DFT results

With SevenNet-0 (machine-learned potential), we obtain for W2MoTaN4 (P3m1) a volume of the unit cell of 84.41 Å³, a number of formula units Z of 1 and a volume per atom of 10.55 Å³.

With PBE0, we obtain for orthorhombic Dy2SrO4 (Pnma) a volume of the unit cell (28 atoms) of 408.8 Å³.

Calculations on trigonal AlGa5P5As (P3m1) with GFN1-xTB (tight binding) yield a volume of the unit cell (12 atoms) of 270.1 Å³ and a volume per atom of 22.51 Å³.

With DFT (r2SCAN), we obtain for WSi2 (P6/mmm) a volume of the unit cell (3 atoms) of 41.27 Å³.